Simulation summary

PbHgZn2Se4 in P3m1; HSE06 hybrid DFT; CBM effective mass 0.61 m_e
Cs2PdICl3 in Amm2; r2SCAN+rVV10; energy above the convex hull 28 meV/atom; crystal binding energy relative to isolated atoms 3.18 eV/atom; density 3.78 g cm⁻³; ΔH_f (incl. SOC) -1.545 eV/atom